Calculated properties

| crystal | symmetry | method | index of refraction at 49° to the b-axis for a wavelength of 589 nm | refractive index n at 45° from [100] (λ = 589 nm) | principal refractive index at 589 nm (axis inclined 15° to c) |
|---|---|---|---|---|---|
| C<sub>26</sub>H<sub>29</sub>HgNO<sub>3</sub> | P1, #1 | r2SCAN+rVV10 shifted to the HSE06 gap | 1.69 | 1.84 | 1.94 |